formula; symmetry; functional; minimum spin-conserving direct band gap (HSE06+G0W0) [eV]; energy separation between spin-up and spin-down conduction band minima from one-shot GW on HSE06 [eV]; G₀W₀(HSE06) fundamental gap [eV]; valence band edge spin splitting (HSE06+G0W0) [eV]
Ba2MnO4; I4/mmm; G0W0@HSE06; 2.66; 0.00; 2.52; 0.00